First-principles data

quartz (silicon(IV) oxide) (P3₂21, trigonal); r²SCAN+D3(BJ)-ATM; volume of the unit cell: 111.5 Å³; number of formula units Z: 3
Heusler YCu₂In; HSE12s; unit-cell volume: 294.8 Å³; number of atoms in the cell: 16
Ba3Si4 (P42/mnm); PET-MAD-S 1.6+D3(BJ) (machine-learned potential); unit cell volume: 844.3 Å³; number of atoms in the cell: 28
HfTaSi₄ (hafnium tantalum silicide) (F222, orthorhombic); DFT-PBE; volume of the unit cell (24 atoms): 368.6 Å³
Nb₅Ir₁₃Pd₂ intermetallic (I4/mmm, tetragonal); DFT-r2SCAN; unit cell volume (40 atoms): 596.0 Å³
TiGaTa₂C₄ (titanium gallium tantalum carbide) (P2/m, monoclinic); vdW-DF2; unit cell volume: 92.50 Å³; number of formula units Z: 1; volume per atom: 11.56 Å³
Co₂ZrSi₂ (cobalt zirconium silicide) (I4/mmm, tetragonal); DFT (LDA); volume of the unit cell (10 atoms): 129.0 Å³
Rb₂TeSeS₄ (P1, triclinic); optB88-vdW; conventional cell volume (8 atoms): 251.5 Å³
InGa₅P₃SbAs₂ (Pm, monoclinic); DFT-PBEsol; cell volume V (12 atoms): 277.2 Å³
NaAlSe₂ (sodium aluminum selenide) (R3̄m, rhombohedral); PET-OMat-S (machine-learned potential); unit-cell volume (hexagonal axes, Z = 3): 259.2 Å³; volume per atom: 21.60 Å³
tetragonal BiOBr (P4/nmm); DFT-PBEsol; cell volume: 125.9 Å³; number of atoms in the cell: 6; volume per atom: 20.98 Å³
LiI (P63mc); WC; unit cell volume (Z = 2): 128.0 Å³; volume per atom: 32.01 Å³
zinc aluminate spinel; RPBE; unit cell volume (56 atoms): 560.0 Å³
ilmenite-type magnesium titanium trioxide; DFT-HSE06; unit cell volume (hexagonal axes): 305.4 Å³; number of formula units Z: 6
GdAlO3 perovskite (Pnma); DFT-r2SCAN; volume of the conventional unit cell (20 atoms): 207.4 Å³; volume per atom: 10.37 Å³
ilmenite cadmium metastannate; r²SCAN+D3(BJ)-ATM; volume of the conventional unit cell (hexagonal axes): 387.4 Å³; number of atoms in the cell: 30
Ba₂Ni₃ intermetallic (P3̄m1, trigonal); rMS-RPBEl; cell volume V (5 atoms): 141.9 Å³
Ca₂AuMg intermetallic (P4/mmm, tetragonal); DFT (LDA); unit cell volume: 96.18 Å³; number of formula units Z: 1; volume per atom: 24.04 Å³
FeCo₂InN (iron cobalt indium nitride) (P4/mmm, tetragonal); DFT-PBEsol; conventional cell volume: 54.90 Å³; number of atoms in the cell: 5
ordered Zr₀.₂₅Ti₀.₇₅O₂ (P1, triclinic); DFT-PBE; unit cell volume (12 atoms): 149.5 Å³; volume per atom: 12.46 Å³
Ca₂LaIr intermetallic (Pnma, orthorhombic); r²SCAN+rVV10; unit cell volume (Z = 4): 482.7 Å³
La₂SnPbO₂ (lanthanum tin lead oxide) (P4mm, tetragonal); HISS; unit-cell volume (Z = 1): 142.1 Å³; volume per atom: 23.69 Å³
Na₅LuW₄O₁₆ (sodium lutetium tungsten oxide) (I4₁/a, tetragonal); DFT-r2SCAN; unit cell volume (Z = 4): 1450 Å³
LuCuP₂ (lutetium copper phosphide) (P4/nmm, tetragonal); DFT-HSE06; volume of the unit cell (Z = 2): 129.3 Å³; volume per atom: 16.17 Å³
RhCuGa₂ intermetallic (Fm3̄m, cubic); DFT-r2SCAN; unit-cell volume: 214.9 Å³; number of formula units Z: 4; volume per atom: 13.43 Å³
AuCd-type MoPt; OFR2; conventional cell volume: 59.80 Å³; number of formula units Z: 2; volume per atom: 14.95 Å³
Sc₆As₄SeS (C2, monoclinic); DFT-r2SCAN; unit cell volume: 482.5 Å³; number of formula units Z: 2; volume per atom: 20.11 Å³
MnP-type iron monoarsenide; DFT-PBEsol (remark: not the ground state); volume of the conventional unit cell: 102.5 Å³; number of formula units Z: 4
KDyO₂ (potassium dysprosium oxide) (R3̄m, rhombohedral); DFT-r2SCAN; conventional cell volume (hexagonal axes, 12 atoms): 191.8 Å³
TiRu₆Rh intermetallic (Fm3̄m, cubic); revTPSS; conventional cell volume: 438.7 Å³; number of formula units Z: 4
SnCd₃S₄ (tin cadmium sulfide) (I4̄2m, tetragonal); DFT-r2SCAN; cell volume V: 438.4 Å³; number of atoms in the cell: 16
AlTaPt2 (Pmm2); PET-OMAD-S (machine-learned potential); unit cell volume: 61.59 Å³; number of formula units Z: 1